half-Heusler LiCdAs (space group No. 216) was studied in r2SCAN+rVV10, where its volume of the unit cell (Z = 4) equals 244.1 Å³. Within MACE-MPA-0+D3(BJ) (machine-learned potential), HfSn2S6 (space group No. 12) is found to have a volume of the unit cell of 396.3 Å³ and a number of formula units Z of 2. Within r2SCAN+rVV10, K2CdPb (space group No. 63) is found to have a volume of the unit cell (Z = 4) of 600.5 Å³. Within DFT-r2SCAN, RbCuF6 (space group No. 148) is found to have a volume of the unit cell (hexagonal axes) of 351.1 Å³ and a number of formula units Z of 3. Ca2RuIrO6 (space group No. 12) was studied in MACE-MPA-0 (machine-learned potential), where its volume of the unit cell equals 231.5 Å³ and its number of formula units Z equals 2. Sr3Zn3Ga (space group No. 12) was studied in DFT-r2SCAN, where its volume of the unit cell equals 779.8 Å³, its number of atoms in the cell equals 28 and its volume per atom equals 27.85 Å³. Within DFT-PBE, zinc-blende CdO is found to have a volume of the unit cell (8 atoms) of 137.7 Å³. Within DFT-r2SCAN, CaYAuS3 (space group Cmcm) is found to have a volume of the unit cell (Z = 4) of 522.7 Å³. Within DFT-r2SCAN, sodalite-type Cd4Al6O12S is found to have a volume of the unit cell (46 atoms) of 691.4 Å³. Within DFT-PBE, Nb4WC2N3 (space group P-6m2) is found to have a volume of the unit cell of 109.6 Å³, a number of atoms in the cell of 10 and a volume per atom of 10.96 Å³. K3AlF6 (space group No. 139) was studied in DFT-r2SCAN, where its volume of the unit cell equals 331.6 Å³ and its number of atoms in the cell equals 20. HfAs (space group R3m) was studied in DFT-HSE06, where its volume of the unit cell (hexagonal axes) equals 236.9 Å³ and its number of atoms in the cell equals 12. Within DFT-r2SCAN, CaPtH6 (space group P63mc) is found to have a volume of the unit cell (16 atoms) of 180.2 Å³ and a volume per atom of 11.26 Å³. CsFeSi2O6 (space group P1) was studied in r2SCAN+U, where its volume of the unit cell (Z = 2) equals 329.4 Å³. Within r2SCAN+U+rVV10, Na2MnInCl6 (space group No. 146) is found to have a volume of the unit cell (hexagonal axes, Z = 3) of 727.2 Å³. Ca4TiN4 (space group P-1) was studied in HSE06+D3, where its volume of the unit cell (18 atoms) equals 269.3 Å³ and its volume per atom equals 14.96 Å³.